First-principles data

La₃SbN₂ (Pmmn), (001) surface, top layer Sb, then 2 La by r2SCAN meta-GGA => electron work function 2.58 eV